DFT results

| formula | symmetry | method | result |
|---|---|---|---|
| WSTe | P1 | PBE+D3(BJ) | volume of the unit cell (12 atoms) 257.5 Å³ |
| Cu$_2$CdSnSSe$_3$ | Cm | MACE-MPA-0 (machine-learned potential) | volume of the unit cell (16 atoms) 390.5 Å³; volume per atom 24.40 Å³ |
| NaGeP | P3m1 | DFT-PBEsol | volume of the unit cell 64.48 Å³; number of atoms in the cell 3; volume per atom 21.49 Å³ |
| molybdite (molybdic anhydride) | - | MS2 | volume of the unit cell 217.0 Å³; number of formula units Z 4; volume per atom 13.56 Å³ |
| CaGd$_2$Te$_2$S$_2$ | R$\bar{3}$m | r2SCAN+D3 | volume of the unit cell (hexagonal axes, 21 atoms) 592.4 Å³ |
| nine-layer rhombohedral barium ruthenium trioxide | - | B3LYP | volume of the unit cell (hexagonal axes) 652.0 Å³; number of atoms in the cell 45 |
| BaCaPt$_3$Cu | R3m | DFT-r2SCAN | volume of the unit cell (hexagonal axes, 18 atoms) 350.9 Å³ |
| disodium disulfide | Fm$\bar{3}$m | DFT-PBEsol | volume of the unit cell (8 atoms) 174.9 Å³ |